DFT results

We ran PBEsol+DMFT on VMn2Sn in P4/mmm, no. 123 and found that its Sommerfeld constant is 40.72 mJ/(mol K²).

We ran PBEsol+DMFT on V2Fe3Ni3 in Pmmm, no. 47 and found that its Sommerfeld constant is 61.080 mJ/(mol K²).

We ran PBEsol+DMFT on Ti2IrSi2 in P4/mbm, no. 127 and found that its Sommerfeld constant is 9.430 mJ/(mol K²).

We ran PBEsol+DMFT on W6CoPtNi4 in Amm2, no. 38 and found that its Sommerfeld constant is 22.97 mJ/(mol K²).

When TiZn5 in Cmmm, no. 65 is calculated with PBEsol+DMFT, the Sommerfeld constant is 7.638 mJ/(mol K²).

We ran PBEsol+DMFT on V4CrCo3 in P4/mmm (-1% biaxial strain in the (001) plane) and found that its Sommerfeld constant is 67.760 mJ/(mol K²).

We ran PBEsol+DMFT on NbW2AlC2 in P6_3/mmc, no. 194 (at the lattice parameters of ZrW2AlC2) and found that its Sommerfeld constant is 7.680 mJ/(mol K²).

When Ni7Sn in P-6m2, no. 187 is calculated with PBEsol+DMFT, the Sommerfeld constant is 96.32 mJ/(mol K²).